Computed values

crystal & space group & functional & E(VB) − E(VB−1) [eV] \\
\hline
Ca2InNbO6 & P21/c & r²SCAN & 0.00 \\
BaSi2As2 & P42mc & r²SCAN+rVV10 & 0.88 \\